SevenNet-0 (machine-learned potential) gives LaMn2AlGaB in P4mm a unit cell volume (6 atoms) of 95.35 Å³ and a volume per atom of 15.89 Å³.

DFT-PBEsol gives NiSrSO2 in Cmcm, no. 63 a volume of the unit cell (20 atoms) of 291.1 Å³.

DFT (LDA) predicts that CuInW2O8 in P2 has a unit cell volume (Z = 1) of 134.4 Å³.

DFT-r2SCAN gives W2NaKO6 in P4/mmm, no. 123 a unit cell volume of 118.6 Å³ and a number of formula units Z of 1.